Simulation summary

When a native O interstitial (O_{i}) in Cd2Cs2O3 (P2_1/c, no. 14) is calculated with SCAN (remark: in a cell of 14 atoms), the binding energy of one added O atom is -0.09 eV and the volume that one added O atom takes up is 18.6 Å³.
We ran DFT-r2SCAN on the O interstitial (O_{i}) in GeSi3 (P-4m2, no. 115) (remark: with the framework broken) and found that its binding energy of one added O atom is 2.91 eV.